First-principles data

1. Bi6MgO7(PO4)2 (No. 5): DFT (r2SCAN) calculated least direct gap 3.43 eV, calculated band gap with spin-orbit coupling 3.05 eV
2. Cs5AmO6 (No. 12): DFT (r2SCAN) energy of formation -1.79 eV/atom
3. MnPd3Co3Pt (P4mm), on the lattice of MnFe3Co3Pt: TM net moment 1.21 μB/atom
4. Ca2LaPt9 (No. 166): DFT (r2SCAN) resistivity times mean free path along worst axis 27.3 ×10⁻¹⁶ Ω m²